Simulation summary

## orthorhombic O4SnW, +1.5% biaxial strain in the (100) plane
r²SCAN results
energy relative to the unstrained cell: 3.486 meV/atom
mean in-plane stress, positive in tension: 2.691 GPa

## FeLa2RhSi4 in Amm2
r²SCAN results
hydrostatic bulk modulus: 102 GPa

## Ga2In2N3Sb in R3m, at 8 GPa
PET-OMat-S (machine-learned potential) results
lowest optical phonon at the zone centre (negative if imaginary): 33.24 cm⁻¹

## delafossite CuO2Y in R-3m
WC results
volume: 15.1 Å³/atom

## crystalline V3Ag/amorphous Al2O3, with 7 O/nm² at the interface
r2SCAN with HSE06 band edges results
remark: a learned potential made the glass; doubtful
hole barrier: 4.132 eV

## CuNi4Pt5 in P4/mmm
HSE06 results
density of states within about 0.2 eV of the Fermi level: 0.347 states/eV per atom
spin polarisation near the Fermi level: -33.61 %
largest spin moment on one atom: 1.288 μB

## Ga2Pd2ScY in P-3m1
r²SCAN results
wavelength (dip in reflectance): 490 nm
reflectance (dip in reflectance): 39 %

## AlO12Ru2Sr6 in C2/m
r²SCAN results
remark: without LO-TO splitting
highest zone-center phonon frequency: 782 cm-1

## Al17N3O21 in P1, H interstitial, in the growth that favours it most
r2SCAN with HSE06 band edges results
remark: further charges may be stable
formation energy with Fermi level in mid gap: 1.21 eV

## Ag2Mg4Rh in R-3m
r²SCAN results
field gradient Vzz (Rh): -2.07 ×10²¹ V/m²
field gradient's asymmetry (Rh): 0.00
field gradient Vzz (Ag): -2.02 ×10²¹ V/m²
field gradient's asymmetry (Ag): 0.00

## Y2Pt5Ga4 in Fmmm
r²SCAN results
bulk modulus: 143 GPa

## Imma Zn2SnO4(001) [spinel (100)] on Fd-3m Si(100)
r2SCAN+rVV10 with HSE06 band edges results
valence offset (film less substrate): -2.74 eV
conduction offset (film less substrate): -1.04 eV

## LiBiS2 in R-3m
r²SCAN results
r2SCAN gap without the coupling: 1.76 eV

## AgAuTe in C2/m
r2SCAN+rVV10 results
remark: metallic, and in good metals electrons carry most of the heat
bulk over shear modulus: 2.65
longitudinal sound speed: 2.45 km/s
transverse sound speed: 1.23 km/s
mean sound speed: 1.38 km/s
Debye temperature: 142 K
minimum lattice thermal conductivity: 0.33 W/(m K)

## CaMg5 in P6/mmm
r²SCAN results
states at the Fermi level: 0.52 per eV per atom

## AgBaS3Sc in Pnma, S vacancy, site 4c at 0.11 0.25 0.86
DD-RSH-CAM results
remark: further charges may be stable
transition level above valence band (+2/0): 0.80 eV
transition level below conduction band (+2/0): 1.54 eV

## Ga2O in P21/c
r²SCAN results
volume: 16.9 Å³/atom

## HfN2NbZr in R3m
PET-OMAD-S (machine-learned potential) results
formation energy: -1.49 eV/atom

## 1L-BiOI on an IrO2(110) electrode
r2SCAN+rVV10 results
remark: the sheet didn't stay whole
unrelaxed work of separation: 0.709 J/m²
spacing: 2.05 Å
work function of the contact: 6.00 eV
change of vacuum level on adding the sheet: -1.22 eV

## Ag3Pt5 in Cmmm, neutral Pt antisite on the Ag site (next to 4 Ag and 8 Pt), 32-atom cell
HSE06 results
density of states within about 0.4 eV of the Fermi level: 0.602 states/eV per atom

## Co6Hf2Mn in Fmmm
r²SCAN results
remark: metallic, and in good metals electrons carry most of the heat
bulk over shear modulus: 1.95
longitudinal sound speed: 5.17 km/s
transverse sound speed: 2.86 km/s
mean sound speed: 3.18 km/s
Debye temperature: 401 K
minimum lattice thermal conductivity: 1.1 W/(m K)

## ordered Sn0.5Ge0.5Se0.5Te0.5 in Pm, +1.5% biaxial strain in the (001) plane
LDA results
calculated smallest direct gap: 0.625 eV

## FeGeOSe in Pca2_1
r2SCAN+rVV10 shifted to the HSE06 gap results
refractive index at 589 nm (along a): 4.03
refractive index at 589 nm (along b): 3.01
refractive index at 589 nm (along c): 3.65

## Fe2LaO12Sr3Ta2 in P1, no spin
r²SCAN results
calculated band gap: 0.00 eV